Calculated properties

Zn₄O₉As₂ (P2₁/c), Si(As), site 4e at 0.0 0.52 0.21, in the growth that favours it most
functional: r2SCAN with HSE06 band edges
remark: further charges may be stable
formation energy with Fermi level in mid gap: 1.19 eV

strontium trisulfide (P-42₁m), Cl(S), site 4e at 0.18 0.68 0.47, in the growth that favours it most
functional: r2SCAN with HSE06 band edges
formation energy with Fermi level in mid gap: 1.17 eV

CdCu₂SiSe₂S₂ (C2), F(S), in the growth that favours it most
functional: r2SCAN with HSE06 band edges
formation energy with Fermi level in mid gap: 1.49 eV

calcium scandium oxide (Cmcm), Hᵢ, in the growth that favours it most
functional: r2SCAN with HSE06 band edges
formation energy with Fermi level in mid gap: 0.25 eV